## Cs4AuBr3 (Cmmm)
HSE06 results
lowest optical phonon at the zone centre (negative if imaginary): 23.17 cm⁻¹

## ordered BeSe0.25Te0.75 (P-4m2), pressurized to 2 GPa
GFN1-xTB (tight binding) results
lowest optical phonon at the zone centre (negative if imaginary): 94.65 cm⁻¹

## InAl2AsP2 (P3m1)
LDA results
lowest optical phonon at the zone centre (negative if imaginary): 56.15 cm⁻¹

## Ta3Pt4Cu (Pmmm), in the Ta3Ru4Cu lattice
PET-MAD-S 1.6 (machine-learned potential) results
lowest optical phonon at the zone centre (negative if imaginary): -116.1 cm⁻¹